Q: What does AM05+SOC give for tetragonal Nb3Fe [P4/mmm]?
A: The total magnetic moment per formula unit is 0.45 μB.

Task: estimate the r2SCAN result for cubic ScMgIrPt [F-43m].
Answer: total magnetic moment per formula unit 0.00 μB

Task: estimate the r2SCAN+rVV10 result for matlockite-type barium fluoroiodide [P4/nmm].
Answer: total magnetic moment per formula unit 0.00 μB

Q: What does r2SCAN+rVV10 give for BeSn2N2 [P1]?
A: The total magnetic moment per formula unit is 0.00 μB.

Q: What does PBE give for monoclinic Na4MoO5 [C2/c]?
A: The total magnetic moment per formula unit is 0.00 μB.

Task: estimate the r2SCAN result for rhombohedral CdNiSe2 [R3m] (remark: another spin order may be lower).
Answer: total magnetic moment per formula unit 1.6 μB

Task: estimate the r2SCAN result for rhombohedral Li3YNi8 [R3m] (remark: the magnetic order is undecided).
Answer: total magnetic moment per formula unit 0.00 μB

Task: estimate the HISS result for monoclinic FePd4Co4 [C2/m] (remark: another spin order may be lower).
Answer: total magnetic moment per formula unit 12.66 μB